Computed values

| Compound | Symmetry | Functional | Remark | Result |
|---|---|---|---|---|
| tetragonal CoCu2 intermetallic | #139 | r²SCAN | another spin order may be lower | magnetic moment 1.75 μB per formula unit |
| tetragonal sodium mercury tin sulfide (Na2HgSnS4) | #82 | r²SCAN | - | net magnetic moment per formula unit 0.00 μB |
| rhombohedral Y4MgO4S3 | #166 | r²SCAN | - | net magnetic moment 0.00 μB/formula unit |
| orthorhombic cadmium beryllium selenide (CdBe2Se3) | #43 | r2SCAN+rVV10 | - | net moment per formula unit 0.00 μB |
| rhombohedral potassium iron fluoride (KFeF6) | #148 | HSE06 | another spin order may be lower | net magnetic moment per formula unit 3.00 μB |
| PdSe | P42/mmc | r²SCAN | - | magnetic moment 0.00 μB/formula unit |
| CoPd5Bi4Se4 | C2 | r²SCAN | the magnetic order is undecided | magnetic moment per formula unit 0.00 μB |
| hexagonal Laves phase NbFe2 | - | B3LYP | - | total spin moment per formula unit 4.78 μB |
| rhombohedral K2Pd(OH)6 | #148 | r2SCAN+rVV10 | - | magnetic moment 0.00 μB/formula unit |
| trigonal strontium zinc nitride (SrZn2N2) | #164 | r²SCAN | - | total magnetic moment 0.00 μB/formula unit |
| CaGa6 | P4/mmm | r²SCAN | - | net moment 0.00 μB per formula unit |
| monoclinic titanium iron telluride (TiFeTe4) | #10 | HSE06 | not the ground state | total magnetic moment 2.36 μB per formula unit |
| Sc2TiFeO6 | Amm2 | r²SCAN | another spin order may be lower | net moment 4.0 μB per formula unit |
| monoclinic calcium titanium fluoride (CaTiF5) | #15 | r2SCAN+U | - | magnetic moment 1.00 μB per formula unit |
| hexagonal palladium tin antimonide (Pd2SnSb) | #187 | r2SCAN+rVV10 | - | net moment per formula unit 0.00 μB |
| L12 NiPt3 | Pm-3m | r2SCAN-L | doubtful; other calculations of this phase find no net moment | total spin moment per formula unit 1.49 μB |